DFT results

At the PBEsol with the gap of HSE06, with independent particles level, Li2PdO2 in Immm (gap: HSE06, wavelength: 193, period: 100, width: 30, height: 150) shows a thin-film refractive index (n) at λ = 193 nm of 2.82 and a film k at 193 nm of 1.80.